Simulation summary

r2SCAN gives ScTiIrGa [P4mm] a total DOS at the Fermi energy calculated with SOC of 0.74 per eV per atom. r2SCAN predicts that MgIrPtB [Amm2] has a total DOS at the Fermi energy calculated with SOC of 0.22 per eV per atom and a cohesive energy with SOC of 5.37 eV per atom. r2SCAN gives Sc₃Sb₂Se [No. 71] a total DOS at the Fermi energy calculated with SOC of 0.37 per eV per atom. r2SCAN gives the scandium tantalum nitride ScTaN₂ [No. 194] a total DOS at the Fermi energy calculated with SOC of 0.006 per eV per atom and a cohesive energy with SOC of 7.14 eV per atom. r2SCAN gives Ca₂Pt₄Al₃ intermetallic [No. 64] a total DOS at the Fermi energy calculated with SOC of 0.36 per eV per atom and a cohesive energy with SOC of 5.03 eV per atom. r2SCAN gives ZrTiSn intermetallic [No. 62] a total DOS at the Fermi energy calculated with SOC of 0.54 per eV per atom. r2SCAN predicts that BaPdSn2Ge [I4mm] has a total DOS at the Fermi energy calculated with SOC of 0.32 per eV per atom. r2SCAN gives the iridium palladium boride IrPd₃B₂ [No. 12] a total DOS at the Fermi energy calculated with SOC of 0.29 per eV per atom. r2SCAN predicts that SrRhIrB2 [I-4m2] has a total DOS at the Fermi energy calculated with SOC of 0.10 per eV per atom. r2SCAN gives Y4PtAl [F-43m] a total DOS at the Fermi energy calculated with SOC of 0.89 per eV per atom and a cohesive energy with SOC of 4.85 eV per atom. r2SCAN+rVV10 gives the calcium antimonide Ca₅Sb₃ [No. 193] a total DOS at the Fermi energy calculated with SOC of 0.09 per eV per atom. r2SCAN predicts that MgAu14Ga [P4/mmm] has a total DOS at the Fermi energy calculated with SOC of 0.33 per eV per atom.